First-principles data

r2SCAN gives TiVMo (P3m1) a rigidity modulus of 60.2 GPa, a Young's modulus E of 162 GPa, a negative ratio of transverse to axial strain of 0.34, a density of 7.12 g/cc, a K of 170 GPa and a universal anisotropy index A^U of 0.68.
r2SCAN gives RuW2Se4 (P-1, No. 2) a rigidity modulus of 33.1 GPa, a Young's modulus E of 81.3 GPa, a negative ratio of transverse to axial strain of 0.23, a density of 8.56 g/cc, a K of 49.8 GPa and a universal anisotropy index A^U of 1.9.
r²SCAN+rVV10 gives CrVO2(OH)2 (P21/c) a rigidity modulus of 109 GPa and a Young's modulus E of 277 GPa.
r2SCAN gives MgHfPtZn (F-43m) a rigidity modulus of 50 GPa and a Young's modulus E of 134 GPa.
r²SCAN+U predicts that FeTa3(PO4)6 (R3, No. 146) has a rigidity modulus of 44.5 GPa, a Young's modulus E of 110 GPa, a negative ratio of transverse to axial strain of 0.23, a density of 4.05 g/cc, a K of 65.1 GPa and a universal anisotropy index A^U of 1.5.
r²SCAN+rVV10 gives InSiSe3 (P-31m, No. 162) a rigidity modulus of 19 GPa and a Young's modulus E of 47 GPa.
r2SCAN predicts that C15 LaMg2 (Fd-3m, No. 227) has a rigidity modulus of 22 GPa and a Young's modulus E of 55 GPa.
r²SCAN+rVV10 gives SrAu2GeSe4 (I222, No. 23) a rigidity modulus of 9.9 GPa, a Young's modulus E of 27.0 GPa, a negative ratio of transverse to axial strain of 0.36, a density of 6.84 g/cc, a K of 31.0 GPa and a universal anisotropy index A^U of 2.0.
r²SCAN+rVV10 gives B1 LaTe a rigidity modulus of 24.0 GPa, a Young's modulus E of 63.7 GPa, a negative ratio of transverse to axial strain of 0.33, a density of 6.56 g/cc, a K of 61.0 GPa and a universal anisotropy index A^U of 6.9. Experiment gives LaTe (Fm-3m) a density of 6.68 g/cm³ (cubic, theoretical density) and a bulk modulus of 60.6 GPa.
r2SCAN gives LaCo6Ge4 (P-6m2, No. 187) a rigidity modulus of 76.9 GPa, a Young's modulus E of 190 GPa, a negative ratio of transverse to axial strain of 0.24, a density of 8.47 g/cc, a K of 118 GPa and a universal anisotropy index A^U of 0.22.
r2SCAN gives Na3GaP2 (Ibam, No. 72) a rigidity modulus of 14.4 GPa, a Young's modulus E of 36.6 GPa, a negative ratio of transverse to axial strain of 0.27, a density of 2.46 g/cc, a K of 25.3 GPa and a universal anisotropy index A^U of 1.4.
r2SCAN predicts that NbRuRhPd (Pmmm) has a rigidity modulus of 140 GPa, a Young's modulus E of 357 GPa, a negative ratio of transverse to axial strain of 0.27, a density of 11.4 g/cc, a K of 261 GPa and a universal anisotropy index A^U of 0.50.